DFT results

We ran r2SCAN on MnCo<sub>5</sub>Al<sub>4</sub> (space group P4/mmm) and found that its maximum ρλ over the transport axes is 38.1 ×10⁻¹⁶ Ω m² and its spin polarisation of the current is 10 %.